formula & symmetry & theory & remark & result \\
\hline
La4Zn3Bi8 & I-42m & r2SCAN meta-GGA & - & volume 29.7 Å³ per atom \\
PbGeTe2 & R-3m & r²SCAN+rVV10 shifted to the HSE06 gap & - & refractive index at long wavelengths 5.86; electronic permittivity 34.3; refractive index at 589 nm 5.44; birefringence at long wavelengths 0.192; birefringence at 589 nm 0.007; onset of direct absorption at 1 per μm 1.03 eV \\
Sr2OBr2 & Ibam & r²SCAN+rVV10 & - & electron density of states mass 0.37 m_e; effective density of conduction states at 300 K 5.6e+18 per cm³; distance to the next conduction band 1.31 eV; hole mass 4.4 m_e; hole density of states mass 6.8 m_e; effective density of valence states at 300 K 4.4e+20 per cm³ \\
Cd4Be3Si3O12Te & P-43n & r2SCAN meta-GGA & signs depend on the cell's orientation & piezoelectric stress coefficient (e14) 0.20 C/m² \\
1L-HfSSe/1L-InSe & - & HSE06 with r²SCAN's spin-orbit shift & - & computed lower sheet's gap 2.388 eV; computed upper sheet's gap 1.411 eV \\
NbRhSn half-Heusler & - & r2SCAN meta-GGA & - & energy of formation -0.58 eV per atom \\
cubic TiRu(111)/hexagonal Na3P(0001) junction & - & r²SCAN+rVV10 & this method failed a lab check: work of separation & work of separation 1.76 J/m² \\
cubic NbC(100)/double perovskite Ca3WO6(10-1) junction & - & r²SCAN+rVV10 & - & shortest distance across 1.98 Å; interface dipole 0.408 eV \\
a-Al2O3 with a crystalline AgTa overlayer, with 7 O/nm² at the interface & - & r2SCAN meta-GGA & a learned potential made the glass; this method failed its lab check & effective work function 4.431 eV \\
Chevrel-phase TmMo6S8 & - & r2SCAN meta-GGA & - & field gradient Vzz (Mo) 3.84 ×10²¹ V/m²; field gradient's asymmetry (Mo) 0.68; quadrupole coupling size (Mo) 2.04 MHz; highest NQR line (Mo) 0.570 MHz \\
Hg3SnO2F6 & P-3m1 & r²SCAN+rVV10 & - & energy of formation -1.77 eV per atom \\
Ca2Ni3As & R-3m & DFT (PBEsol) & - & energy of formation -0.40 eV per atom \\